DFT results

With r²SCAN+rVV10, we obtain for amorphous Sb20Ag15As15Se50 (remark: a learned potential made the glass) a mass density (ρ) of 5.58 g/cm³.